Simulation summary

According to r2SCAN, Ta2ZnAl3 (space group P63/mmc) has a bulk modulus of 166 GPa.